Simulation summary

Sc₂NiAl₃ (R3̄m, #166); GGA-PBEsol; unit cell volume (hexagonal axes): 294.8 Å³; number of formula units Z: 3; volume per atom: 16.38 Å³
V₂Co₃ (Cmcm, #63); HSE03; unit cell volume (Z = 4): 222.4 Å³
C₃H₁₀Cl₂N₂Pt (Pbcm, #57); r2SCAN+rVV10; volume of the conventional unit cell: 725.8 Å³; number of atoms in the cell: 72
V₃Mo₂ (R3̄m, #166); SevenNet-l3i5 (machine-learned potential); volume of the conventional unit cell (hexagonal axes, Z = 3): 213.8 Å³
BaSrCa₂Cu₂N₂ (Amm2, #38); PET-OMat-S (machine-learned potential); conventional cell volume: 365.9 Å³; number of formula units Z: 2; volume per atom: 22.87 Å³
BeAlBO₄ (Cmcm, #63); r²SCAN; unit cell volume (Z = 4): 203.3 Å³; volume per atom: 7.260 Å³
Cd3Zn3SSe5 (P3m1); M06-SX; unit-cell volume (Z = 1): 299.9 Å³; volume per atom: 24.99 Å³
zircon-type ZrSiO₄; GGA-PBEsol; unit cell volume: 262.2 Å³; number of formula units Z: 4